First-principles data

compound  space group  case  method  surface energy [J/m²]
Pd<sub>2</sub>AsTe  P-6m2  (11-20) face, 6.0 Å slab  PET-MAD-S 1.6 (machine-learned potential)  0.60
MgRhTeO<sub>6</sub>  P-31c  (0001) face, a half-occupied layer of Mg termination above 3 O  DFT-r2SCAN  0.62